Task: estimate the PBEsol result for Mo8Co in I4/mmm (remark: doubtful: two programs disagree under PBEsol; another spin order may be lower).
Answer: magnetic moment 2.32 μB/formula unit

Task: estimate the r2SCAN result for ζ-V2O5 in C2/m.
Answer: magnetic moment 0.00 μB/formula unit

Task: estimate the PBEsol result for K3Mo10O30 in C2/m.
Answer: magnetic moment 0.00 μB/formula unit

Q: What does r2SCAN give for Cr5Pt3 in Cmmm?
A: The magnetic moment is 3.33 μB/formula unit.

Task: estimate the r2SCAN result for CrFePt2 in Pmmm.
Answer: magnetic moment 0.00 μB/formula unit

Q: What does r2SCAN give for Ta2FeOsAl2 in C2/m?
A: The magnetic moment is 2.45 μB/formula unit.

Q: What does r2SCAN give for LaRh2As2 in P4/nmm?
A: The magnetic moment is 0.00 μB/formula unit.

Q: What does r2SCAN give for CrGa2O4 in Fd-3m (remark: not the ground state)?
A: The magnetic moment is 0.00 μB/formula unit.

Q: What does r2SCAN+U+rVV10 give for CoHfSnO6 in P-1?
A: The magnetic moment is 0.00 μB/formula unit.

Q: What does HSE06 give for LuY2SbO6 in R3?
A: The magnetic moment is 0.00 μB/formula unit.

Q: What does r2SCAN give for HgTl2Sb in P4/nmm?
A: The magnetic moment is 0.00 μB/formula unit.

Task: estimate the r2SCAN result for V6AlGa in P-4m2 (remark: another spin order may be lower).
Answer: magnetic moment 3.05 μB/formula unit

Q: What does r2SCAN give for ThMo6As2S6 in R-3?
A: The magnetic moment is 0.00 μB/formula unit.

Q: What does TPSS give for Co3Ni3Cd2C2 in P4mm (remark: another spin order may be lower)?
A: The magnetic moment is 1.92 μB/formula unit.

Q: What does AM05 give for Y2CoNi4Si3 in P-4m2 (remark: another spin order may be lower)?
A: The magnetic moment is 1.95 μB/formula unit.

Task: estimate the r2SCAN result for CaHf2Be3 in R-3m.
Answer: magnetic moment 0.00 μB/formula unit

Q: What does r2SCAN give for TiAlO3 in R3m (remark: another spin order may be lower)?
A: The magnetic moment is 1.0 μB/formula unit.

Task: estimate the r2SCAN result for CeScSi in I4/mmm (remark: doubtful: the cell isn't fully relaxed).
Answer: magnetic moment 1.97 μB/formula unit

Q: What does r2SCAN give for NaCdFe2F9 in C2/c?
A: The magnetic moment is 0.00 μB/formula unit.

Q: What does r2SCAN+rVV10 give for In2MoO6 in P2/c?
A: The magnetic moment is 0.00 μB/formula unit.

Task: estimate the HSE06 result for ZnInAlTe4 in I-4.
Answer: magnetic moment 0.00 μB/formula unit

Task: estimate the PBE result for zircon gadolinium orthovanadate (remark: other calculations of this phase find no net moment).
Answer: magnetic moment 7.00 μB/formula unit

Q: What does r2SCAN give for Ca3PbSn2 in P4/mmm?
A: The magnetic moment is 0.00 μB/formula unit.

Q: What does r2SCAN+rVV10 give for Pt2SeBr2 in C2/c?
A: The magnetic moment is 0.00 μB/formula unit.